Calculated properties

Nb4C3 (C2/m, No. 12) by PET-MAD-S 1.6 (machine-learned potential) → cell volume (14 atoms) 176.0 Å³, volume per atom 12.57 Å³
Ta2V4C3S3 (C2/c, No. 15) by r²SCAN → unit cell volume 593.8 Å³, number of formula units Z 4
KTl3Cl4 (P4/mmm) by r2SCAN+rVV10 → cell volume (Z = 1) 216.0 Å³, volume per atom 27.00 Å³
Rb2ZrTe3 (C2/c, No. 15) by r2SCAN+rVV10 → conventional cell volume 982.3 Å³, number of atoms in the cell 24, volume per atom 40.93 Å³
Pt3Hf4SnS16 (R-3m, No. 166) by r2SCAN+rVV10 → volume of the conventional unit cell (hexagonal axes) 1560 Å³, number of formula units Z 3, volume per atom 21.66 Å³
PtCoSi (F-43m) by r²SCAN → volume of the unit cell (12 atoms) 163.2 Å³
CsPbPSe4 (P21/m, No. 11) by r2SCAN+rVV10 → cell volume V (14 atoms) 435.7 Å³
MoWCr2N2 (P4mm, No. 99) by GGA-PBE → unit cell volume 64.54 Å³, number of formula units Z 1
V7Mn8Si (Pm-3m, No. 221) by r²SCAN → unit cell volume 210.6 Å³, number of atoms in the cell 16, volume per atom 13.16 Å³
Y4Sc3 (I4/mmm, No. 139) by DFT-LDA → unit-cell volume (14 atoms) 367.9 Å³, volume per atom 26.28 Å³
ordered Cd0.875Hg0.125Se (P3m1, No. 156) by GGA-PBEsol → unit-cell volume (16 atoms) 451.7 Å³, volume per atom 28.23 Å³
InBN2 (R3m) by SCAN → conventional cell volume (hexagonal axes, Z = 3) 126.4 Å³